First-principles data

Q: What does r²SCAN give for CrSc2C3 (Pbam)?
A: The max. atomic moment is 1.04 μB, the J_s is 0.19 T, the absolute spin polarisation at the Fermi level is 15 % and the energy by which FM order is favored over the best competing order is 5 meV per magnetic atom.

Q: What does r2SCAN+rVV10 give for MoInO6 (P-1) (remark: the magnetic order is undecided)?
A: The max. atomic moment is 0.57 μB, the J_s is 0.05 T and the energy by which FM order is favored over the best competing order is 0.0 meV per magnetic atom.

Task: estimate the r²SCAN result for FeHf (Pm-3m).
Answer: max. atomic moment 0.92 μB, J_s 0.00 T, absolute spin polarisation at the Fermi level 0.00 % and energy by which FM order is favored over the best competing order -14 meV per magnetic atom

Task: estimate the r2SCAN+rVV10 result for Al7Ga6MoSb6As7Se (P1) (remark: the magnetic order is undecided).
Answer: max. atomic moment 2.42 μB, J_s 0.00 T and energy by which FM order is favored over the best competing order -3 meV per magnetic atom

Task: estimate the r²SCAN result for Fe2Ru3Ga (P4/mmm).
Answer: max. atomic moment 3.13 μB, J_s 0.00 T, absolute spin polarisation at the Fermi level 0.00 % and energy by which FM order is favored over the best competing order -13 meV per magnetic atom

Q: What does r²SCAN give for Fe3ZrSi2 (Pmmn)?
A: The max. atomic moment is 2.76 μB, the J_s is 0.77 T, the absolute spin polarisation at the Fermi level is 3 % and the energy by which FM order is favored over the best competing order is -25 meV per magnetic atom.

Q: What does r²SCAN give for TaNi2Nd3O9 (P2_1/c) (remark: 4f moments left out)?
A: The max. atomic moment is 1.59 μB, the J_s is 0.00 T and the energy by which FM order is favored over the best competing order is -94 meV per magnetic atom.

Task: estimate the r²SCAN result for CoTaSi2 (Pnma) (remark: the magnetic order is undecided).
Answer: max. atomic moment 0.48 μB, J_s 0.08 T, absolute spin polarisation at the Fermi level 18 % and energy by which FM order is favored over the best competing order 1 meV per magnetic atom

Q: What does r²SCAN give for Mg4Sc2Zr3N9 (Immm) (remark: the magnetic order is undecided)?
A: The max. atomic moment is 0.18 μB, the J_s is 0.00 T, the absolute spin polarisation at the Fermi level is 0.00 % and the energy by which FM order is favored over the best competing order is -2 meV per magnetic atom.

Task: estimate the r²SCAN result for VMnFe5Co (C2/m).
Answer: max. atomic moment 2.93 μB, J_s 1.83 T and absolute spin polarisation at the Fermi level 17 %

Task: estimate the r2SCAN+U result for FeLi2F4 (I4_1/amd).
Answer: max. atomic moment 3.36 μB, J_s 0.00 T and energy by which FM order is favored over the best competing order -4 meV per magnetic atom

Task: estimate the r2SCAN+U result for In2MnZnCu2O6 (Pm).
Answer: max. atomic moment 4.08 μB, J_s 0.00 T, absolute spin polarisation at the Fermi level 0.00 % and energy by which FM order is favored over the best competing order -5 meV per magnetic atom

Q: What does r2SCAN+rVV10 give for IrO5As (P1)?
A: The max. atomic moment is 0.37 μB and the J_s is 0.00 T.

Task: estimate the r2SCAN+rVV10 result for Zr2Sc5Pb2N6 (I4/mmm) (remark: the magnetic order is undecided).
Answer: max. atomic moment 0.39 μB, J_s 0.03 T, absolute spin polarisation at the Fermi level 1 % and energy by which FM order is favored over the best competing order 0.0 meV per magnetic atom

Task: estimate the r2SCAN+U result for CrAuCuO5 (Cmc2_1).
Answer: max. atomic moment 0.85 μB, J_s 0.00 T and energy by which FM order is favored over the best competing order -16 meV per magnetic atom

Q: What does r²SCAN give for CuMn (P4/mmm)?
A: The max. atomic moment is 3.92 μB, the J_s is 0.00 T, the absolute spin polarisation at the Fermi level is 0.00 % and the energy by which FM order is favored over the best competing order is -20 meV per magnetic atom.